Calculated properties

According to r²SCAN, tetragonal CoMn3N4 in I-42m has a Fermi-level density of states of 0.43 per eV per atom. According to r²SCAN, orthorhombic La3Ni4Sn4 in Immm has a Fermi-level density of states of 0.74 per eV per atom. At the r²SCAN level, Sr2Pd2Ge in C2/c shows a Fermi-level density of states of 0.59 per eV per atom. According to r2SCAN+rVV10, trigonal Cr2LiSe6Ti in P-3m1 has a Fermi-level density of states of 0.30 per eV per atom. At the r²SCAN level, tetragonal BiInPd2 in P4/mmm shows a Fermi-level density of states of 0.39 per eV per atom. At the r²SCAN level, tetragonal In2Ni9Sm in P4/mbm shows a Fermi-level density of states of 0.77 per eV per atom. According to r²SCAN, tetragonal Ir2SiZn in P4/mmm has a Fermi-level density of states of 0.32 per eV per atom. According to r²SCAN, monoclinic GaP2S3Y6 in C2/m has a Fermi-level density of states of 0.25 per eV per atom. At the r²SCAN level, orthorhombic Co2CuLa in Pmmn shows a Fermi-level density of states of 0.48 per eV per atom. At the r²SCAN level, monoclinic Ir2Mg3Sr2 in C2/m shows a Fermi-level density of states of 0.41 per eV per atom. According to r²SCAN, orthorhombic ordered Ti3In0.25Ga0.75 in Pmmm has a Fermi-level density of states of 0.91 per eV per atom. According to r²SCAN, orthorhombic Cu8MgZn2 in Immm has a Fermi-level density of states of 0.28 per eV per atom. According to r²SCAN, orthorhombic AgAu5La6 in Immm has a Fermi-level density of states of 0.79 per eV per atom. At the r²SCAN level, BaAgF4 in Cmcm shows a Fermi-level density of states of 0.26 per eV per atom. According to r2SCAN+rVV10, Ba8Pt3Au in R-3m has a Fermi-level density of states of 0.69 per eV per atom. At the r²SCAN level, tetragonal BiCu4Sb3Sr2 in P-4m2 shows a Fermi-level density of states of 0.30 per eV per atom. At the r²SCAN level, orthorhombic Ga4MgPd in Cmcm shows a Fermi-level density of states of 0.29 per eV per atom. According to r²SCAN, Cu3Ag in C2/c has a Fermi-level density of states of 0.28 per eV per atom. At the r2SCAN+rVV10 level, tetragonal ordered LaSe0.5S0.5 in P4/mmm shows a Fermi-level density of states of 0.60 per eV per atom. At the r²SCAN level, ScAuZn2 in Fm-3m shows a Fermi-level density of states of 0.27 per eV per atom. At the r²SCAN level, tetragonal Ba2GaPd4Zn3 in P-4m2 shows a Fermi-level density of states of 0.47 per eV per atom. According to r²SCAN, RhCu5Au2 in I4/mmm has a Fermi-level density of states of 0.26 per eV per atom. At the r²SCAN level, tetragonal SeTiZr in P4/nmm shows a Fermi-level density of states of 0.47 per eV per atom. According to r2SCAN+rVV10, monoclinic AgAuSe3Te in P21/m has a Fermi-level density of states of 0.023 per eV per atom. According to r²SCAN, Ba4GaSb in Pnma has a Fermi-level density of states of 0.10 per eV per atom. According to r²SCAN, orthorhombic Ag4Sn4Sr3 in Immm has a Fermi-level density of states of 0.49 per eV per atom. According to r²SCAN, Sc3Mg3Pt2Au in P-62m has a Fermi-level density of states of 0.84 per eV per atom. At the r²SCAN level, orthorhombic GeMo5V6 in Immm shows a Fermi-level density of states of 0.61 per eV per atom. According to r²SCAN, orthorhombic Al4Au4Y3 in Immm has a Fermi-level density of states of 0.50 per eV per atom. According to r²SCAN, i-MAX Al3C3Sc2V4 in C2/c has a Fermi-level density of states of 0.61 per eV per atom. According to r2SCAN+rVV10, Ca2LaScSe4 in P2/m has a Fermi-level density of states of 0.47 per eV per atom. According to r²SCAN, hexagonal GaNbTi in P63/mmc has a Fermi-level density of states of 0.40 per eV per atom.